DFT results

r²SCAN predicts that Ca2FePtO6 (No. 14) has an enthalpy of formation of -1.99 eV atom⁻¹.

r²SCAN predicts that Ta2Rh2Pt (No. 12) has an EFG tensor eigenvalue Vzz for Ta of 1.88 ×10²¹ V/m², an abs(CQ) for Ta of 144 MHz, a Ta NQR frequency ν_NQR (highest line) of 30.3 MHz, an EFG tensor eigenvalue Vzz for Rh of -3.26 ×10²¹ V/m² and an EFG asymmetry parameter η at the Rh site of 0.07.